Calculated properties

[r2SCAN] Li3SbS3 (R-3), -1% biaxial strain in the (0001) plane: out-of-plane strain normal to (0001) = 0.528 %